First-principles data

| compound | symmetry | functional | result |
|---|---|---|---|
| Pb5Se4Te | I-4m2 | DFT (PBEsol) | unit cell volume 808.7 Å³; number of atoms in the cell 20 |
| Ge2H2Cl4 | P21/c, #14 | PBEsol+D3 | volume of the unit cell 335.9 Å³; number of formula units Z 2; volume per atom 21.00 Å³ |
| BaMgAg2Nb2O8 | P-3, #147 | r2SCAN meta-GGA | unit-cell volume 204.4 Å³; number of atoms in the cell 14 |
| marokite (CaMn2O4) | - | HSE06 hybrid DFT | unit cell volume (28 atoms) 306.0 Å³ |
| HfNiAuAl | P-3m1, #164 | r2SCAN+rVV10 | volume of the unit cell (8 atoms) 128.6 Å³; volume per atom 16.08 Å³ |
| AlB2-type zirconium diboride | P6/mmm, #191 | rev-vdW-DF2 | unit cell volume (3 atoms) 30.85 Å³ |
| Pb4CGe3 | P3m1, #156 | HSE06 hybrid DFT | unit-cell volume 221.2 Å³; number of formula units Z 1; volume per atom 27.65 Å³ |
| Cd2STe | P-4m2, #115 | DFT (PBE) | unit-cell volume 122.4 Å³; number of formula units Z 1; volume per atom 30.60 Å³ |
| RbNa2Bi | Fm-3m, #225 | DFT (PBEsol) | volume of the conventional unit cell (16 atoms) 505.7 Å³ |
| NaMnAsO4 | Pnma, #62 | r2SCAN+rVV10 | unit cell volume 350.8 Å³; number of formula units Z 4; volume per atom 12.53 Å³ |
| In3GaP2Sb2 | C2, #5 | DFT-LDA | conventional cell volume 439.0 Å³; number of formula units Z 2 |
| C7H7BrO4 | P-1, #2 | r2SCAN+D3(BJ) | unit-cell volume (38 atoms) 395.8 Å³ |
| TlCdRhBr6 | P312, #149 | r2SCAN meta-GGA | unit cell volume (Z = 1) 294.0 Å³; volume per atom 32.67 Å³ |
| RbKPtSe2 | Imm2, #44 | r2SCAN+rVV10 | volume of the unit cell (10 atoms) 276.4 Å³ |
| Na3CoO2 | P42/mnm, #136 | r2SCAN meta-GGA | cell volume V 401.3 Å³; number of atoms in the cell 24; volume per atom 16.72 Å³ |
| Cs2Rb3IO6 | C2/m, #12 | r2SCAN meta-GGA | unit cell volume 496.1 Å³; number of atoms in the cell 24; volume per atom 20.67 Å³ |
| Hg3ZnSe2Te2 | R3m, #160 | DFT-LDA | cell volume (hexagonal axes, 24 atoms) 687.9 Å³ |
| V4Se3S | Pm, #6 | DFT (PBEsol) | cell volume V 117.1 Å³; number of formula units Z 1; volume per atom 14.64 Å³ |
| Nb6IrAu | Pm-3, #200 | r2SCAN meta-GGA | cell volume V 139.0 Å³; number of formula units Z 1; volume per atom 17.37 Å³ |
| Ga2AlPAs2 | I-4m2, #119 | DFT-LDA | unit cell volume 258.8 Å³; number of atoms in the cell 12 |
| KScRu2O6 | P4/mmm | DFT (PBE) | unit cell volume 118.2 Å³; number of formula units Z 1 |
| Ti3S5 | C2/c, #15 | DFT (PBEsol) | cell volume (Z = 4) 554.2 Å³ |
| Hf3TiCN3 | Pm-3m, #221 | OFR2 | volume of the conventional unit cell (8 atoms) 89.94 Å³ |
| Hg4STe3 | Pmm2, #25 | PET-MAD-S 1.6 (machine-learned potential) | unit cell volume 263.8 Å³; number of atoms in the cell 8 |
| Zn2SeTe | P-4m2, #115 | r2SCAN meta-GGA | unit-cell volume (4 atoms) 102.3 Å³; volume per atom 25.58 Å³ |
| MnAl2Sn | P4/nmm, #129 | r2SCAN meta-GGA | unit cell volume 1386 Å³; number of formula units Z 20; volume per atom 17.32 Å³ |
| YBi15O24 | Pm | r2SCAN meta-GGA | volume of the unit cell 682.0 Å³; number of atoms in the cell 40 |
| Lu6MoSb2 | P-62m, #189 | r2SCAN meta-GGA | unit-cell volume 232.7 Å³; number of atoms in the cell 9 |
| Sn5Ge2Pb3 | R3m, #160 | DFT-LDA | unit-cell volume (hexagonal axes) 1016 Å³; number of atoms in the cell 30 |
| PtPb3 | P63/mcm, #193 | r2SCAN meta-GGA | unit-cell volume (8 atoms) 217.5 Å³; volume per atom 27.19 Å³ |
| NiGe (nickel germanide) | I41/amd, #141 | HISS | unit cell volume (8 atoms) 99.27 Å³; volume per atom 12.41 Å³ |
| WP (tungsten phosphide) | P-6m2, #187 | DFT (PBE) | conventional cell volume (Z = 1) 29.18 Å³; volume per atom 14.59 Å³ |